{"formula": "La2Cu4ZnAl3", "sg": "P-4m2", "xc": "r²SCAN", "reflection dip wavelength λ_dip [nm]": 520, "reflectivity at the dip [%]": 49}
{"formula": "Au2PdSn", "sg": "R3m", "xc": "TM", "density of states N(E) averaged over approximately E_F ± 0.2 eV [states/eV per atom]": 0.408, "average Fermi velocity [10⁵ m/s]": 8.215}
{"formula": "ScCo2In", "sg": "P4/mmm", "case": "neutral indium vacancy, 32-atom simulation cell", "xc": "r2SCAN+SOC", "density of states N(E) averaged over approximately E_F ± 0.4 eV [states/eV per atom]": 0.704}
{"formula": "(10-17)-oriented ilmenite-type ZnTiO3 surface", "xc": "r²SCAN", "γ_surf [J/m²]": 0.84}
{"formula": "YRu2RhC", "sg": "P4/mmm", "xc": "r²SCAN", "reflectivity at 450 nm [%]": 50, "reflectivity at 550 nm [%]": 51, "reflectivity at 633 nm [%]": 48, "reflectivity at 650 nm [%]": 47}
{"formula": "BaSnO3", "sg": "Cmcm", "xc": "r²SCAN", "ρ [g/cm^3]": 6.922, "mean nearest-neighbour (NN) spacing [angstrom]": 2.225, "a [angstrom]": 3.255, "cell parameter along the b axis [angstrom]": 11.33, "length of lattice vector c [angstrom]": 7.913, "mean distance between the barium site and the 8 closest atoms [angstrom]": 2.743, "lab value": "BaSnO3 (cubic, Pm-3m): density = 7.24 g/cm³ (298 K)"}
{"formula": "CH5PO3N2", "sg": "P-1", "xc": "HSE06", "computed VBM–CBM gap [eV]": 5.78}
{"formula": "Cs6TcP4", "sg": "P63mc", "xc": "r2SCAN+rVV10", "maximum integrated spin magnetization within an atomic sphere [μB]": 0.18}
{"formula": "Y2MoAl3", "sg": "R-3m", "xc": "r²SCAN", "elastic stiffness constant C11 [GPa]": 168, "elastic stiffness constant C12 [GPa]": 47.7, "elastic stiffness constant C13 [GPa]": 61.0, "elastic stiffness constant C33 [GPa]": 192, "elastic stiffness constant C44 [GPa]": 70.2, "elastic stiffness constant C14 [GPa]": 9.6}
{"formula": "Ac2RuO6H", "sg": "P21/c", "xc": "r²SCAN", "atomic volume [Å^3/atom]": 14.2}
{"formula": "Li2MnGeCl6", "sg": "R3", "xc": "r2SCAN+U", "E_f [eV per atom]": -1.54}
{"formula": "Sr2Ge", "sg": "P63/mmc", "xc": "r²SCAN", "Drude plasma frequency [eV]": 0.79, "square root of the mean-square Fermi velocity [×10⁵ m/s]": 4.21, "ρ_0 × λ [×10⁻¹⁶ Ω m²]": 353, "lowest Drude plasma frequency [eV]": 0.74, "largest principal plasma frequency [eV]": 0.89, "resistivity scaling figure of merit ρλ for the best axis [×10⁻¹⁶ Ω m²]": 314}
{"formula": "KNiAsO4", "sg": "R-3", "xc": "r2SCAN+U", "Néel temperature T_N [K]": 13, "mean-field critical temperature [K]": 29, "Curie–Weiss temperature [K]": -8.4, "energy span of the magnon dispersion [meV]": 9.6, "fastest spin-wave speed [km s⁻¹]": 3.8, "lab value": "Néel temperature = 19.5 K"}
{"formula": "FeCo", "sg": "Amm2", "xc": "r2SCAN + SOC", "magnetocrystalline anisotropy coefficient [MJ/m³]": 0.056, "anisotropy energy E_ani [meV per magnetic atom]": 0.0040, "μ₀H_a [T]": 0.059, "magnetic hardness parameter": 0.11, "upper bound on (BH)_max [kJ/m³]": 110, "spin-only magnetisation [T]": 2.40, "lab value": "Fe0.5Co0.5 (alloy): magnetic anisotropy constant = -0.0068 MJ/m³ (293 K, K1; composition in %); FeCo (phase not stated): saturation magnetisation = 2.45 T (Permendur, nominal 50% Co)"}
{"formula": "AgZr", "sg": "P-3m1", "xc": "TM", "computed VBM–CBM gap [eV]": 0.00}
{"formula": "B5N4As", "sg": "I-4", "xc": "r2SCAN+rVV10", "computed VBM–CBM gap [eV]": 3.44}
{"formula": "LiFeF6", "sg": "P42nm", "xc": "r2SCAN+U", "convex hull distance ΔE_hull [meV/atom]": 9, "ρ [g/cm^3]": 3.20}
{"formula": "V4WC4N", "sg": "R-3m", "xc": "TM", "remark": "doubtful: it includes the strain energy of another functional's geometry", "E_f [eV per atom]": -0.51}
{"formula": "Y8Sn3Te4Se", "sg": "R-3m", "xc": "r2SCAN+rVV10", "elastic stiffness constant C11 [GPa]": 112, "elastic stiffness constant C12 [GPa]": 32.1, "elastic stiffness constant C13 [GPa]": 44.6, "elastic stiffness constant C33 [GPa]": 97.4, "elastic stiffness constant C44 [GPa]": 53.5, "elastic stiffness constant C14 [GPa]": -19.3}
{"formula": "double perovskite Cs2NaLaCl6", "xc": "HSE06", "computed VBM–CBM gap [eV]": 6.52}
{"formula": "ZrTiTe4", "sg": "P2/m", "case": "at 1.5 GPa", "xc": "optB88-vdW", "lowest zone-centre optic mode frequency (negative when imaginary) [1/cm]": 81.10}
{"formula": "BaBiSe3", "sg": "C2/m", "xc": "PET-OMat-S (machine-learned potential)", "arithmetic mean of the Voigt and Reuss shear moduli [GPa]": 10.02, "Hill Young's modulus E_H [GPa]": 26.17, "ν (Hill average)": 0.305, "longitudinal sound velocity v_l (polycrystalline) [km s⁻¹]": 2.578, "polycrystalline transverse sound velocity [km s⁻¹]": 1.365, "elastic Debye temperature θ_D [K]": 137.6}
{"formula": "WMoSe4", "sg": "Cmm2", "case": "substitutional nickel on the tungsten site", "xc": "HSE06", "(-/2-) thermodynamic transition level above the valence band edge [eV]": 1.23, "(-/2-) thermodynamic transition level below the conduction band edge [eV]": 0.27, "(2-/3-) thermodynamic transition level above the valence band edge [eV]": 1.37, "(2-/3-) thermodynamic transition level below the conduction band edge [eV]": 0.13}
{"formula": "(0001)-oriented Zr2Te surface", "sg": "P63/mmc", "xc": "r²SCAN", "E_vac − E_F [eV]": 4.79}